Mg₂NiRuAs₂ (space group Ibam) | DFT-r2SCAN | Ni quadrupolar coupling magnitude 7.64 MHz | highest-frequency Ni NQR line 4.28 MHz | electric field gradient Vzz at Ru 1.86 ×10²¹ V/m² | Ru quadrupolar asymmetry parameter ηQ 0.84 | Ru quadrupolar coupling magnitude 20.7 MHz | highest-frequency Ru NQR line 5.61 MHz
matlockite-type BiOI | r2SCAN+rVV10 | O quadrupolar coupling magnitude 0.747 MHz | highest-frequency O NQR line 0.224 MHz | electric field gradient Vzz at I -1.83 ×10²¹ V/m² | I quadrupolar asymmetry parameter ηQ 0.00 | I quadrupolar coupling magnitude 30.5 MHz | highest-frequency I NQR line 9.16 MHz
Mg2Ga4Al (space group I4/mmm) | DFT-r2SCAN | Ga quadrupolar coupling magnitude 14.4 MHz | highest-frequency Ga NQR line 7.81 MHz | electric field gradient Vzz at Al 1.12 ×10²¹ V/m² | Al quadrupolar asymmetry parameter ηQ 0.00 | Al quadrupolar coupling magnitude 3.98 MHz | highest-frequency Al NQR line 1.19 MHz
CsBiMn₂I₈ (space group R3̄) | r2SCAN+U+rVV10 | Bi quadrupolar coupling magnitude 0.563 MHz | highest-frequency Bi NQR line 0.094 MHz | electric field gradient Vzz at Mn -2.74 ×10²¹ V/m² | Mn quadrupolar asymmetry parameter ηQ 0.00 | Mn quadrupolar coupling magnitude 21.9 MHz | highest-frequency Mn NQR line 6.56 MHz
C13H13NOSe (space group P-1) | r2SCAN+rVV10 | N quadrupolar coupling magnitude 1.90 MHz | highest-frequency N NQR line 1.50 MHz | electric field gradient Vzz at Se 46.1 ×10²¹ V/m² | Se quadrupolar asymmetry parameter ηQ 0.36
Y₃RuAl₃Ge₂ (space group P6̄2m) | DFT-r2SCAN | Ge quadrupolar coupling magnitude 36.6 MHz | highest-frequency Ge NQR line 6.10 MHz
ScMgTi₂N (space group P4/mmm) | DFT-r2SCAN | Mg quadrupolar coupling magnitude 0.406 MHz | highest-frequency Mg NQR line 0.117 MHz | electric field gradient Vzz at Ti -8.21 ×10²¹ V/m² | Ti quadrupolar asymmetry parameter ηQ 0.32 | Ti quadrupolar coupling magnitude 49.0 MHz | highest-frequency Ti NQR line 10.4 MHz
RbMgBO₃ (space group P2₁3) | DFT-r2SCAN | Mg quadrupolar coupling magnitude 0.043 MHz | highest-frequency Mg NQR line 0.013 MHz | electric field gradient Vzz at B 2.56 ×10²¹ V/m² | B quadrupolar asymmetry parameter ηQ 0.00 | B quadrupolar coupling magnitude 2.51 MHz | highest-frequency B NQR line 1.26 MHz
Mg₂Ga₄Ge (space group I4/mmm) | DFT-r2SCAN | Ga quadrupolar coupling magnitude 26.8 MHz | highest-frequency Ga NQR line 14.1 MHz | electric field gradient Vzz at Ge 5.70 ×10²¹ V/m² | Ge quadrupolar asymmetry parameter ηQ 0.00 | Ge quadrupolar coupling magnitude 27.0 MHz | highest-frequency Ge NQR line 4.51 MHz
SrMg (space group Cmcm) | DFT-r2SCAN | Mg quadrupolar coupling magnitude 5.28 MHz | highest-frequency Mg NQR line 1.52 MHz
Ba2InGaO5 (space group Imma) | DFT-r2SCAN | In quadrupolar coupling magnitude 233 MHz | highest-frequency In NQR line 38.8 MHz | electric field gradient Vzz at Ga -8.40 ×10²¹ V/m² | Ga quadrupolar asymmetry parameter ηQ 0.09 | Ga quadrupolar coupling magnitude 34.7 MHz | highest-frequency Ga NQR line 17.4 MHz
Rb₂PtCl₄ (space group P4/mmm) | r2SCAN+rVV10 | Cl quadrupolar coupling magnitude 38.5 MHz | highest-frequency Cl NQR line 19.3 MHz
K₄NaNi₃F₁₂ (space group Im3̄m) | r2SCAN+U | Na quadrupolar coupling magnitude 0.721 MHz | highest-frequency Na NQR line 0.361 MHz | electric field gradient Vzz at Ni -5.71 ×10²¹ V/m² | Ni quadrupolar asymmetry parameter ηQ 0.00 | Ni quadrupolar coupling magnitude 22.4 MHz | highest-frequency Ni NQR line 11.2 MHz
KSb₄F₁₃ (space group I4̄) | DFT-r2SCAN | Sb quadrupolar coupling magnitude 481 MHz | highest-frequency Sb NQR line 144 MHz
C₂₈H₂₈Cu₂I₂N₆S₂ (space group P1̄) | r2SCAN+rVV10 | S quadrupolar coupling magnitude 34.5 MHz | highest-frequency S NQR line 19.4 MHz | electric field gradient Vzz at I 33.9 ×10²¹ V/m² | I quadrupolar asymmetry parameter ηQ 0.55 | I quadrupolar coupling magnitude 564 MHz | highest-frequency I NQR line 161 MHz
LiSc₂TaO₆ (space group R3) | DFT-r2SCAN | Ta quadrupolar coupling magnitude 1016 MHz | highest-frequency Ta NQR line 218 MHz
BaAlPbH (space group P3m1) | r2SCAN+rVV10 | Al quadrupolar coupling magnitude 0.546 MHz | highest-frequency Al NQR line 0.164 MHz | electric field gradient Vzz at Pb -21.8 ×10²¹ V/m² | Pb quadrupolar asymmetry parameter ηQ 0.00 | electric field gradient Vzz at H 0.55 ×10²¹ V/m² | H quadrupolar asymmetry parameter ηQ 0.00
PbSnGeCl₆ (space group P4₂nm) | r2SCAN+rVV10 | Ge quadrupolar coupling magnitude 5.81 MHz | highest-frequency Ge NQR line 0.953 MHz
Ba2Zn4In3Ga (space group P-4m2) | DFT-r2SCAN | Ga quadrupolar coupling magnitude 20.0 MHz | highest-frequency Ga NQR line 9.99 MHz
SrSc₂Ni₃ (space group P4/mmm) | DFT-r2SCAN | Sc quadrupolar coupling magnitude 11.2 MHz | highest-frequency Sc NQR line 2.41 MHz
AgNbMoO6 (space group P-31c) | DFT-r2SCAN | O quadrupolar coupling magnitude 1.65 MHz | highest-frequency O NQR line 0.479 MHz
Sr₂Fe₂Ge₂N (space group C2/m) | DFT-r2SCAN | N quadrupolar coupling magnitude 0.865 MHz | highest-frequency N NQR line 0.704 MHz
La₃Sc₅O₁₂ (space group Ia3̄d) | DFT-r2SCAN | O quadrupolar coupling magnitude 0.667 MHz | highest-frequency O NQR line 0.181 MHz
Cs₅OBrCl₂ (space group Immm) | r2SCAN+rVV10 | Br quadrupolar coupling magnitude 18.1 MHz | highest-frequency Br NQR line 9.13 MHz | electric field gradient Vzz at Cl -1.40 ×10²¹ V/m² | Cl quadrupolar asymmetry parameter ηQ 0.64 | Cl quadrupolar coupling magnitude 2.76 MHz | highest-frequency Cl NQR line 1.47 MHz
Sc₂Ru₃Ga (space group R3̄m) | DFT-r2SCAN | Ru quadrupolar coupling magnitude 82.1 MHz | highest-frequency Ru NQR line 22.8 MHz | electric field gradient Vzz at Ga -8.76 ×10²¹ V/m² | Ga quadrupolar asymmetry parameter ηQ 0.00 | Ga quadrupolar coupling magnitude 36.2 MHz | highest-frequency Ga NQR line 18.1 MHz
SrCa₂TeO₆ (space group P2₁/c) | DFT-r2SCAN | Ca quadrupolar coupling magnitude 3.16 MHz | highest-frequency Ca NQR line 0.623 MHz | electric field gradient Vzz at Te -2.29 ×10²¹ V/m² | Te quadrupolar asymmetry parameter ηQ 0.81
Ba(NH₂)₂ (space group I4₁/amd) | DFT-r2SCAN | N quadrupolar coupling magnitude 3.84 MHz | highest-frequency N NQR line 3.63 MHz | electric field gradient Vzz at H 3.78 ×10²¹ V/m² | H quadrupolar asymmetry parameter ηQ 0.09 | H quadrupolar coupling magnitude 0.261 MHz | highest-frequency H NQR line 0.202 MHz
CuTaVS₄ (space group Imma) | DFT-r2SCAN | Ta quadrupolar coupling magnitude 907 MHz | highest-frequency Ta NQR line 193 MHz | electric field gradient Vzz at V 2.23 ×10²¹ V/m² | V quadrupolar asymmetry parameter ηQ 0.20 | V quadrupolar coupling magnitude 2.81 MHz | highest-frequency V NQR line 0.600 MHz
Mg₂Ga₅Al₂ (space group P1̄) | DFT-r2SCAN | Al quadrupolar coupling magnitude 2.77 MHz | highest-frequency Al NQR line 0.739 MHz
NiPd₂Cu₃ (space group P4/mmm) | DFT-r2SCAN | Pd quadrupolar coupling magnitude 13.6 MHz | highest-frequency Pd NQR line 4.07 MHz
La2FeRuAs2O2 (space group P-4m2) | DFT-r2SCAN | As quadrupolar coupling magnitude 11.4 MHz | highest-frequency As NQR line 5.75 MHz
CaLaY (space group I4mm) | DFT-r2SCAN | La quadrupolar coupling magnitude 11.3 MHz | highest-frequency La NQR line 2.42 MHz | electric field gradient Vzz at Y 2.28 ×10²¹ V/m² | Y quadrupolar asymmetry parameter ηQ 0.17